Calculated properties

(HF)3(NF3) [P21]; the Bethe-Salpeter equation for an X-ray absorption spectrum (on r2SCAN's bands); N K-edge XANES first-peak cross section (BSE) 25.293 Mb
(NO<sub>2</sub>)BrF<sub>6</sub> [C2/m]; the Bethe-Salpeter equation for an X-ray absorption spectrum (on r2SCAN's bands); N K-edge XANES first-peak cross section (BSE) 15.33 Mb